DFT results

r2SCAN+SOC gives Rb2PdF5 [P4/mmm] (+2.4% biaxial strain in the (100) plane) an electronic DOS in a window of about ±0.2 eV centered on the Fermi energy of 0.074 states/eV per atom, a total energy per atom referenced to zero strain of 5.451 meV atom⁻¹ and a mean in-plane stress σ∥ (positive = tensile) of 1.780 GPa.

PBEsol predicts that the Rh-In-Sn compound Rh₂In₂Sn [P3̄m1] (-3% biaxial strain in the (0001) plane) has an electronic DOS in a window of about ±0.2 eV centered on the Fermi energy of 0.394 states/eV per atom and a mean in-plane stress σ∥ (positive = tensile) of -6.770 GPa.

LAK predicts that the Ta-Nb-Cr-Mo compound TaNbCr₂Mo₂ [Imm2] has an electronic DOS in a window of about ±0.2 eV centered on the Fermi energy of 0.877 states/eV per atom.

PBEsol gives the Ti-Mo-Ru compound TiMo₂Ru [Immm] an electronic DOS in a window of about ±0.2 eV centered on the Fermi energy of 0.653 states/eV per atom, an average electron speed at the Fermi level of 5.568 10⁵ m/s, a Voigt–Reuss–Hill shear modulus of 115.8 GPa, a polycrystalline Young's modulus (Hill) of 301.1 GPa, an isotropically averaged Drude plasma energy of 6.364 eV and an orientationally averaged ρλ figure of merit of 7.866 10⁻¹⁶ Ω m².

OFR2 predicts that the Mg-Y-Rh compound MgY₂Rh [P4/mmm] has an electronic DOS in a window of about ±0.2 eV centered on the Fermi energy of 0.796 states/eV per atom.

r2SCAN gives Hg₅Se₄Te [Immm] (remark: doubtful) an electronic DOS in a window of about ±0.2 eV centered on the Fermi energy of 0.454 states/eV per atom.

SCAN+rVV10 gives the Co-Ir compound CoIr₃ [Pm3̄m] (+2.4% biaxial strain in the (001) plane) an electronic DOS in a window of about ±0.2 eV centered on the Fermi energy of 1.308 states/eV per atom, an average electron speed at the Fermi level of 4.183 10⁵ m/s, a total energy per atom referenced to zero strain of 31.18 meV atom⁻¹ and a mean in-plane stress σ∥ (positive = tensile) of 15.04 GPa.

HSE06 predicts that the (110) facet of La-Pd-Ag compound La₄PdAg₃ [P4/mmm] (5.3 Å film) has an electronic DOS in a window of about ±0.2 eV centered on the Fermi energy of 1.041 states/eV per atom.

MS-B86bl predicts that AgF₂ (argentic fluoride) [Immm] (+4.5% biaxial strain in the (010) plane, other dimensions held) has an electronic DOS in a window of about ±0.2 eV centered on the Fermi energy of 0.427 states/eV per atom and an average electron speed at the Fermi level of 2.730 10⁵ m/s.

r2SCAN+SOC gives Ba₂PdAu₆Si (barium palladium gold silicide) [R3̄m] an electronic DOS in a window of about ±0.2 eV centered on the Fermi energy of 0.381 states/eV per atom.

r2SCAN predicts that the Hf-Zr-Zn-Ga compound HfZrZn₂Ga₄ [I4/mmm] (+1% biaxial strain in the (110) plane, other dimensions held) has an electronic DOS in a window of about ±0.2 eV centered on the Fermi energy of 0.247 states/eV per atom, a total energy per atom referenced to zero strain of 2.651 meV atom⁻¹ and a mean in-plane stress σ∥ (positive = tensile) of 2.720 GPa.

LAK gives the Ni-Pd-In compound NiPdIn₄ [P4/mmm] an electronic DOS in a window of about ±0.2 eV centered on the Fermi energy of 0.443 states/eV per atom.